* Mg2SnHg2S5 (space group R3m): GGA-PBEsol volume of the unit cell (hexagonal axes, Z = 3) 596.5 Å³
* trigonal InSb2 (space group P-3m1): OFR2 volume of the conventional unit cell 84.17 Å³, number of atoms in the cell 3
* rhombohedral ordered CdS0.75Se0.25 (space group R3m): GGA-PBEsol volume of the conventional unit cell (hexagonal axes) 612.4 Å³, number of atoms in the cell 24
* tetragonal Hf2GeAs3 (space group P-4m2): BEEF-vdW unit cell volume 114.0 Å³, number of atoms in the cell 6
* rhombohedral ScGa6AlO12 (space group R3): r²SCAN unit cell volume (hexagonal axes, 60 atoms) 587.4 Å³
* tetragonal Mg2TiCd (space group P4/mmm): MACE-MPA-0 (machine-learned potential) volume of the unit cell 79.91 Å³, number of atoms in the cell 4
* RuPt (space group P-6m2): PET-OMat-S (machine-learned potential) unit-cell volume (Z = 1) 29.40 Å³
* LaAlGe (space group I41md): GGA-PBE volume of the conventional unit cell (Z = 4) 284.0 Å³